Computed values

rhombohedral Sb4Se3 (space group R-3m) (ε_[1-100] = +2%, uniaxial) was studied in r²SCAN+D3(BJ), where its lowest zone-center optical phonon frequency (negative if imaginary) equals 24.38 1/cm. Silicon at the aluminum position in chalcopyrite GaAlP2 (in the growth regime where the defect forms most readily) was studied in r²SCAN with HSE06 band edges, where its formation energy ΔEf with the Fermi level at the center of the bandgap equals 0.02 eV. cubic NbMnRuAl (space group F-43m) was studied in r2SCAN, where its Im ε_inter at ħω = 3 eV equals 24 and its Im ε_inter at ħω = 5 eV equals 12. Within r2SCAN, tetragonal Zr2AuGe2 (space group P4/mbm) is found to have an average QTAIM charge of Zr of 1.48 e, an average QTAIM charge of Au of -1.05 e and an average QTAIM charge of Ge of -0.96 e. Within r2SCAN, tetragonal HfCu4Zn5 (space group P4/mmm) is found to have a Fermi-level DOS including spin-orbit effects of 0.35 per eV per atom and a spin-orbit-corrected cohesive energy E_coh of 3.02 eV per atom. tetragonal ScMnPd6 (space group P4/mmm) was studied in r2SCAN, where its per-atom electron population of the occupied Sc(3d) states equals 1.7, its DOS-weighted average of E − EF over occupied Sc 3d states equals -2.66 eV, its per-atom electron population of the occupied Mn(3d) states equals 5.4, its DOS-weighted average of E − EF over occupied Mn 3d states equals -3.01 eV, its per-atom electron population of the occupied Pd(4d) states equals 9.4 and its DOS-weighted average of E − EF over occupied Pd 4d states equals -2.71 eV. orthorhombic Ba5Al2S8 (space group Cmce) was studied in r²SCAN+rVV10, where its E above hull equals 0.0 meV/atom, its E_coh equals 5.04 eV per atom and its density equals 4.13 g/cm^3. Within r²SCAN+rVV10 shifted to the HSE06 gap, CsRb2NbTe4 (space group I-42m) is found to have a zero-frequency electronic refractive index of 2.38, an ε∞ of 5.66, a RI at 589 nm of 2.90, a Δn(λ → ∞) of 0.019, a birefringence Δn at 589 nm of 0.051 and a direct absorption onset at α = 1 μm⁻¹ of 1.79 eV. Within Stillinger-Weber (force field), tetragonal Hg4ZnS5 (space group I-4m2) is found to have a C44 of 21.58 GPa, a νH of 0.363, a longitudinal wave speed cL in a polycrystal of 3.766 km/s, a transverse acoustic velocity vT in polycrystalline form of 1.749 km/s and an elastic Debye temperature θD of 203.4 K. Within r²SCAN+rVV10 with HSE06 band edges, calcium at the boron position in hexagonal BN is found to have a (+1/0) donor level above the valence band of 1.46 eV, a (+1/0) donor level below the conduction band of 4.06 eV, a (0/-1) acceptor level above the valence band of 2.50 eV and a (0/-1) acceptor level below the conduction band of 3.02 eV. Within r2SCAN, tetragonal CeGdZn2As2O2 (space group P4mm) is found to have an E_f of -2.0 eV per atom. Within HSE06, Na5Tb4Si4O16F (space group I-4) (remark: 4f levels left out) is found to have a calculated min. direct gap of 6.67 eV. rhombohedral La6IrO12 (space group R-3) (temperature: 300 K) was studied in r2SCAN, where its 50% quantile of the κL-weighted phonon frequency distribution equals 53 1/cm and its 90% quantile of the κL-weighted phonon frequency distribution equals 124 1/cm. Within r2SCAN, tetragonal KLiTe (space group P4/nmm) is found to have a magnetization M of 0.0 μB per atom. Within r2SCAN, K4ScPu3O8 (space group R-3m) is found to have a calculated fundamental gap including spin–orbit effects of 0.30 eV. Within M06-HF, Zn3HgSSe3 (space group Pm) is found to have an absorption edge at α = 10 μm⁻¹ of 7.073 eV, a reflectivity R(λ = 589 nm) of 11.16 %, a RI at 589 nm of 2.003, an imaginary part of the refractive index at 589 nm of 0.000, a RI at 193 nm of 2.364 and an imaginary part of the refractive index at 193 nm of 0.000. Within r2SCAN, YHgIn2 (space group P4/mmm) is found to have an Y 4d projected DOS at the Fermi level (states/eV per Y atom) of 0.60, a Hg 5d projected DOS at the Fermi level (states/eV per Hg atom) of 0.024, an In 5s projected DOS at the Fermi level (states/eV per In atom) of 0.031 and an In 5p projected DOS at the Fermi level (states/eV per In atom) of 0.23. Within vdW-DF2, InGa2TeSe2 (space group P3m1) (remark: doubtful: the gap is so narrow that the bands may be crossed or inverted) is found to have a calculated direct band gap of 0.136 eV. Bi2Hg4TaF12 (space group P1) (wavelength: 633, thickness: 10) was studied in r²SCAN+rVV10, where its minimum plasma energy over polarizations equals 0.00 eV, its plasma frequency anisotropy ωp,mid/ωp,max along the principal axes equals 0.60, its transparency bandwidth above the lowest plasmon energy equals 2.11 eV, its reflectivity R(λ = 633 nm) equals 50 %, its localized surface plasmon resonance quality factor −ε1/ε2 at 633 nm equals 0.90 and its CIE 1976 lightness (L*) equals 73. Within PET-MAD-S 1.6 (machine-learned potential), rhombohedral ScPt2Zn2Ga2 (space group R-3m) is found to have a G_Hill of 37.84 GPa, a Young's modulus (Voigt–Reuss–Hill average) of 102.2 GPa, a C11 of 203.9 GPa, a C12 of 107.8 GPa, a C13 of 62.19 GPa and a C33 of 164.6 GPa. Fluorine at the selenium position in orthorhombic Mg3HgSe4 (space group Pmn2_1) (Wyckoff position 4b at (0.24, 0.34, 0.87), most favourable chemical potential limit for the defect) was studied in r²SCAN+rVV10 with HSE06 band edges (remark: further charges may be stable), where its formation energy (charge +1, Fermi level at VBM) equals 0.15 eV and its formation energy (charge -1, Fermi level at VBM) equals 3.74 eV. Within r2SCAN, Rb2PtH6 (space group Fm-3m) is found to have a single-crystal elastic constant C11 of 25.9 GPa, a single-crystal elastic constant C12 of 11.3 GPa and a single-crystal elastic constant C44 of 7.9 GPa. CaYbInS4 (space group Pnma) was studied in r²SCAN+rVV10, where its E_f equals -1.7 eV per atom. tetragonal FrNa2NbO4 (space group I-42m) was studied in r2SCAN, where its average QTAIM charge of Fr equals 0.84 e, its average QTAIM charge of Na equals 0.89 e, its average QTAIM charge of Nb equals 2.62 e and its average QTAIM charge of O equals -1.31 e.